Computed values

Task: estimate the r2SCAN result for Pd3RhTe2 [Ibam].
Answer: spectral width of the hyperbolic regime 0.00 eV and mean imaginary part of the interband dielectric function from 800 to 2500 nm 36

Task: estimate the r2SCAN result for NbFeSb half-Heusler.
Answer: enthalpy of formation -0.26 eV per atom

Q: What does r2SCAN give for hexagonal InAlS₃ [#194] ((101̄0) in-plane biaxial strain of +2%)?
A: The effective mass of electrons is 0.18 mₑ.

Q: What does r2SCAN give for trigonal BaYZn₂Ge₂ [#164]?
A: The spectral reflectance R(λ) at 450 nm is 38 %, the spectral reflectance R(λ) at 550 nm is 46 %, the spectral reflectance R(λ) at 633 nm is 49 % and the spectral reflectance R(λ) at 650 nm is 50 %.

Q: What does r2SCAN give for tetragonal Fe₁₅ZnAl₄ [#123]?
A: The total magnetic moment per atom is 1.83 μ_B/atom.

Task: estimate the r2SCAN result for orthorhombic Cs₁₂Ir₃VF₂₈ [#71].
Answer: density ρ 5.09 g/cm³, formation energy with respect to competing phases 0 meV atom⁻¹ and cohesive energy per atom 4.02 eV per atom

Q: What does rVV10 give for rhombohedral BaTl₂S₂ [#166]?
A: The bulk elastic modulus is 29 GPa.

Task: estimate the r²SCAN+SOC result for orthorhombic WGe₅C₆ [#21] (pressure: 3 GPa).
Answer: density of states within about 0.4 eV of the Fermi energy 0.305 states/eV per atom